GGA-PBE gives Mn4Pt5Ni7 (Cmm2) (remark: doubtful; another spin order may be lower) a magnetic moment of 18.4 μB/formula unit. r2SCAN+rVV10 gives HgGa4Sb4Te (Imm2) a total magnetic moment per formula unit of 0.00 μB.